First-principles data

HSE06 gives orthorhombic LuAuOSe (Cmme) an electron band mass of 0.80 m_0. r2SCAN+rVV10 predicts that monoclinic La2BC (C2/m) has a PDOS(EF) of lanthanum 5d orbitals per eV per atom of La of 0.84, a PDOS(EF) of lanthanum 4f orbitals per eV per atom of La of 0.083, a PDOS(EF) of boron 2p orbitals per eV per atom of B of 0.23 and a PDOS(EF) of carbon 2p orbitals per eV per atom of C of 0.21.